* UH4C8O6 [P-1]: r2SCAN+rVV10 elastic modulus c44 35.9 GPa, elastic modulus c55 24.0 GPa, elastic modulus c66 15.8 GPa, elastic modulus c14 -19.5 GPa, elastic modulus c15 -15.3 GPa, elastic modulus c16 16.2 GPa
* MgV4O10 [P-1, no. 2]: r2SCAN+U total magnetic moment per atom 0.1 μB per atom
* amorphous ZrO2, Hf on Zr's site, mean over sites: DFT-HSE06 (remark: this method missed its lab check; a learned potential made the glass; only 1 of 6 sites gave a value) E_vert(+1→0) referenced to the valence band maximum 2.20 eV, Ec − E_vert(+1→0) 3.15 eV
* Ga2Si2O7 [C2/m, no. 12]: DFT-PBEsol incompressibility 185 GPa
* Ag2HfS3 [P31m, no. 157]: r2SCAN+rVV10 total magnetic moment per atom 0.0 μB per atom
* AgGaGeS4 [I-4, no. 82], Ag monovacancy, at the chemical potential limit most favorable to the defect: r2SCAN with HSE06 band edges (remark: further charges may be stable) defect formation energy E^f for a mid-gap Fermi level 0.01 eV
* SnMoO2 [P2/c, no. 13]: r2SCAN+U+rVV10 mean Sn Bader volume 22.9 Å³, mean Mo Bader volume 12.5 Å³, mean O Bader volume 12.3 Å³
* Mn6AgGeN2 [P4/mmm, no. 123]: DFT-r2SCAN maximum atomic magnetic moment μ_max 3.33 μB, magnetization 0.00 T, unsigned degree of spin polarisation at EF 13 %
* Ti5Si4(101) (P41212)/BP(110) (F-43m): r2SCAN+rVV10 (remark: this method failed a lab check: work of separation) work per unit area to separate the interface into two free surfaces 2.56 J/m²
* Au5GaSb [P4/mmm, no. 123]: DFT-r2SCAN elastic modulus c11 125 GPa, elastic modulus c12 93.9 GPa, elastic modulus c13 102 GPa, elastic modulus c33 140 GPa, elastic modulus c44 25.7 GPa, elastic modulus c66 16.0 GPa
* Ba2Pd4Ge3Sb [P-4m2, no. 115]: DFT-r2SCAN reflectivity (450 nm) 34 %, reflectivity (550 nm) 59 %, reflectivity (633 nm) 63 %, reflectivity (650 nm) 63 %
* NaNbOBr4 [C2, no. 5]: r2SCAN+rVV10 me* along c 0.54 m0, electron effective mass along [010] 8.3 m0